DFT (r2SCAN) gives orthorhombic Mn5 Si1 (Cmmm, orthorhombic) a volume magnetization μ$_{0M}$ of 0.31 T and a spin polarization P at the Fermi energy of -9 %.

DFT (r2SCAN) gives YCo4Zn8 (I4/mmm) a volume magnetization μ$_{0M}$ of 0.37 T and a spin polarization P at the Fermi energy of 2 %.